Calculated properties

Within r2SCAN, hexagonal Tl3AsO4 (thallous arsenate) (P63) is found to have a calculated density of 7.25 g/cm3 and a cohesive energy E_c of 3.75 eV/atom.
KLaTcO4 (Cmcm) was studied in r2SCAN, where its calculated density equals 5.76 g/cm3, its energy above the convex hull of competing phases equals 15 meV atom⁻¹ and its cohesive energy E_c equals 5.64 eV/atom.
hexagonal TiPdP (titanium palladium phosphide) (P-62m) was studied in r2SCAN, where its calculated density equals 7.12 g/cm3, its cohesive energy E_c equals 5.03 eV/atom and its DOS(E_F) equals 0.47 per eV per atom.
Within r2SCAN, GaAl3O6 (R3) is found to have a calculated density of 4.67 g/cm3, an energy above the convex hull of competing phases of 10 meV atom⁻¹ and a cohesive energy E_c of 6.06 eV/atom.
In experiments on PbSeO3 (molybdomenite, P21/m), the density is 7.07 g/cm³. monoclinic PbSeO3 (lead(II) selenite) (Pc) was studied in PBE, where its calculated density equals 6.41 g/cm3, its energy above the convex hull of competing phases equals 16 meV atom⁻¹ and its cohesive energy E_c equals 4.01 eV/atom.
Within r²SCAN+U, orthorhombic SrMn2O5 (strontium manganese oxide) (Cmmm) is found to have a calculated density of 5.48 g/cm3 and an energy above the convex hull of competing phases of 139 meV atom⁻¹.
Within r2SCAN, monoclinic TlAg3O3 (thallium silver oxide) (C2/c) is found to have a calculated density of 8.82 g/cm3, an energy above the convex hull of competing phases of 24 meV atom⁻¹, a cohesive energy E_c of 3.10 eV/atom and a DOS(E_F) of 0.13 per eV per atom.
As measured, CoO (Fm-3m) has a cohesive energy of 4.725 eV per atom (298.15 K, atomisation enthalpy at 298 K). As measured, CoO (NaCl structure, Fm-3m) has a density of 6.438 g/cm³. wurtzite cobaltous oxide (P63mc) was studied in r2SCAN, where its calculated density equals 5.40 g/cm3 and its cohesive energy E_c equals 4.89 eV/atom.
Experimentally, Rb2O2 (orthorhombic, Immm) has a density of 3.8 g/cm³ (298 K). orthorhombic Rb2O2 (dirubidium peroxide) (Pnma) was studied in r2SCAN, where its calculated density equals 4.01 g/cm3, its energy above the convex hull of competing phases equals 31 meV atom⁻¹ and its cohesive energy E_c equals 2.89 eV/atom.
TiNbO2 (R-3m) was studied in PBE, where its calculated density equals 5.99 g/cm3, its energy above the convex hull of competing phases equals 43 meV atom⁻¹, its cohesive energy E_c equals 6.90 eV/atom and its DOS(E_F) equals 0.46 per eV per atom.
Within r2SCAN, orthorhombic MgCuAs (magnesium copper arsenide) (Pmmn) is found to have a calculated density of 5.23 g/cm3, an energy above the convex hull of competing phases of 125 meV atom⁻¹, a cohesive energy E_c of 3.15 eV/atom and a DOS(E_F) of 0.42 per eV per atom.
Within PBE, cubic Ca3AsBr3 (Pm-3m) is found to have a calculated density of 3.42 g/cm3, an energy above the convex hull of competing phases of -13 meV atom⁻¹ and a cohesive energy E_c of 3.62 eV/atom.
monoclinic V2MnRb2O6Cl2 (Cm) was studied in r²SCAN+U, where its calculated density equals 3.32 g/cm3 and its energy above the convex hull of competing phases equals 9 meV atom⁻¹.
2D layered caesium antimony iodide was studied in PBE, where its calculated density equals 4.27 g/cm3, its energy above the convex hull of competing phases equals 6 meV atom⁻¹ and its cohesive energy E_c equals 2.30 eV/atom.
rhombohedral NaH3F4 (R32) was studied in r2SCAN, where its calculated density equals 1.93 g/cm3.
Within r²SCAN+D4, Ge2As2Te (Cmc21) is found to have a calculated density of 5.36 g/cm3.